Simulation summary

## La₆SbP₂Te₃ in C2/m
r2SCAN+rVV10 results
hyperbolic window width: 0.00 eV
avg. Im ε_inter for λ from 800 to 2500 nm: 8.3

## Au₂Mg₂Sb in P4/mbm
r2SCAN results
hyperbolic window width: 0.00 eV
avg. Im ε_inter for λ from 800 to 2500 nm: 42

## Ni₃Ge₂ in Cmcm
r2SCAN results
hyperbolic window width: 0.00 eV
avg. Im ε_inter for λ from 800 to 2500 nm: 24

## Al₃CuNb₁₂ in Pmmm
r2SCAN results
hyperbolic window width: 0.00 eV
avg. Im ε_inter for λ from 800 to 2500 nm: 57

## Ba2InAl in Amm2
r2SCAN results
hyperbolic window width: 0.00 eV
avg. Im ε_inter for λ from 800 to 2500 nm: 25

## GaPd₂La in Pnma
r2SCAN results
hyperbolic window width: 0.00 eV
avg. Im ε_inter for λ from 800 to 2500 nm: 34

## CaPd2Au in R-3m
r2SCAN results
hyperbolic window width: 0.00 eV
avg. Im ε_inter for λ from 800 to 2500 nm: 34

## W₂Ti in P3̄m1
r2SCAN results
hyperbolic window width: 0.00 eV
avg. Im ε_inter for λ from 800 to 2500 nm: 41

## Sc2HfRh in Cmcm
r2SCAN results
hyperbolic window width: 0.00 eV
avg. Im ε_inter for λ from 800 to 2500 nm: 38

## Au₃Pd₄Nb in I4/mmm
r2SCAN results
hyperbolic window width: 0.00 eV
avg. Im ε_inter for λ from 800 to 2500 nm: 37

## FeMg₂Sc₂ in I4/mmm
r2SCAN results
hyperbolic window width: 0.00 eV
avg. Im ε_inter for λ from 800 to 2500 nm: 36

## AgCu₂MgSc₄ in R3̄m
r2SCAN results
hyperbolic window width: 0.00 eV
avg. Im ε_inter for λ from 800 to 2500 nm: 24